DFT results

Formula	Symmetry	Theory	Result
Cu<sub>2</sub>TeBr<sub>6</sub>	R-3, no. 148	PET-MAD-S 1.6+D3(BJ) (machine-learned potential)	unit cell volume (hexagonal axes) 753.6 Å³; number of formula units Z 3; volume per atom 27.91 Å³
ScPd<sub>7</sub>Ga<sub>2</sub>	I4/mmm, no. 139	r2SCAN	unit cell volume 321.1 Å³; number of atoms in the cell 20
WSO<sub>6</sub>	P4/mmm, no. 123	PET-OMAD-S (machine-learned potential)	volume of the conventional unit cell (8 atoms) 95.35 Å³
ReB2-type manganese diboride	-	r2SCAN	unit-cell volume (Z = 2) 46.02 Å³
BaLu<sub>2</sub>F<sub>8</sub>	C2/m, no. 12	HSE06	unit-cell volume (22 atoms) 302.1 Å³; volume per atom 13.73 Å³
Pt2Ni2GeSi	P4mm	PBEsol	unit cell volume 77.84 Å³; number of formula units Z 1
NaZr<sub>3</sub>Te<sub>6</sub>	P-3m1, no. 164	r2SCAN	unit cell volume (10 atoms) 307.2 Å³; volume per atom 30.72 Å³
Mg<sub>2</sub>ScWS<sub>3</sub>O<sub>3</sub>	P1, no. 1	r2SCAN+D3(BJ)-ATM	unit-cell volume 156.2 Å³; number of formula units Z 1